DFT results

| compound | space group | case | method | remark | result |
|---|---|---|---|---|---|
| VTaI6 | No. 84 | - | r²SCAN+U+rVV10 | - | net magnetic moment μ 0.2 μB per atom |
| ScCuGa | P-6m2 | - | DFT-r2SCAN | - | avg. Bader vol. (Sc) 11.3 Å³; avg. Bader vol. (Cu) 17.9 Å³; avg. Bader vol. (Ga) 20.0 Å³ |
| Im-3m Nb(100) on P63/mmc GaSe(0001), fit 2 | - | - | r²SCAN+rVV10 | - | shortest interfacial contact distance 2.59 Å; interfacial dipole shift -1.35 eV |
| Pm-3m NdHg(100) on I41/amd ThCl4(001) | - | - | r²SCAN+rVV10 | - | shortest interfacial contact distance 2.82 Å; interfacial dipole shift -0.59 eV |
| Sn12Pd4La | No. 204 | - | DFT-r2SCAN | - | net magnetic moment μ 0.0 μB per atom |
| Pd5Co | No. 65 | - | PBEsol+DMFT | - | maximum long-time d-shell magnetic moment in the paramagnetic phase 1.928 Bohr magnetons; maximum instantaneous local moment of a d shell 2.013 Bohr magnetons |
| amorphous Co49Ni35B16 | - | - | DFT-r2SCAN | a learned potential made the glass; some cells are partly ordered | harmonic lattice specific heat CV at 500 K 0.464 J/(g K); harmonic lattice specific heat CV at 600 K 0.471 J/(g K) |
| nickel(III) oxide (Ni2O3) | No. 148 | gap: HSE06, wavelength: 589, thickness: 500 | r²SCAN+U with independent particles and HSE06's gap, where absorption reaches 1 per μm | by direct transitions alone, 0.06 eV above the indirect gap | optical absorption edge taken at α = 1 μm⁻¹ 1.88 eV |
| MgMnVP2O8F2 | No. 2 | - | r²SCAN+U | - | Néel point 33 K; mean-field critical temperature 63 K; Weiss constant θ 13 K |
| WZrSe3Te | No. 156 | 4 GPa | r²SCAN+rVV10 | - | density of states within about 0.2 eV of the Fermi energy 0.422 states/eV per atom |
| CAS2 (CaAl2Si2O8) | No. 165 | - | DFT-r2SCAN | - | electric field gradient Vzz at Ca -0.47 ×10²¹ V/m²; η of the EFG at Ca 0.00; size of the Ca NMR quadrupolar coupling CQ 0.466 MHz; max. NQR freq. (Ca) 0.100 MHz; electric field gradient Vzz at Al -1.00 ×10²¹ V/m²; η of the EFG at Al 0.00 |
| ZnNdB5O10 | No. 14 | - | DFT-HSE06 | 4f levels left out | calculated Eg^dir 7.28 eV |
| ordered W0.8Mo0.2 (210) | No. 87 | - | DFT-r2SCAN | - | E_vac − EF 4.4 eV |
| TbCs3F6 | No. 225 | negative charge carriers (e⁻) | DFT-HSE06 | - | max. power factor/τ (T = 300 K) 2.9 ×10¹⁰ W/(m K² s); max. power factor/τ (T = 600 K) 8.0 ×10¹⁰ W/(m K² s); max. power factor/τ (T = 900 K) 14 ×10¹⁰ W/(m K² s) |
| Sc2MgIr3 | Cmmm | - | DFT-r2SCAN | - | bandgap calculated with spin–orbit coupling (SOC) 0.00 eV |
| CuPt-ordered In2PAs | R3m | (11-20) surface, 4.2 Å film | DFT-r2SCAN | - | surface ionisation energy 5.5 eV |